Crystal & Space group & Method & Result \\
\hline
LiBaNpN3 & Cmcm & HSE06 & computed direct band gap 2.41 eV \\
orthorhombic TlMnCl$_{3}$ & #62 & HSE06 & computed direct band gap 4.06 eV; computed band-gap energy (incl. SOC) 3.44 eV \\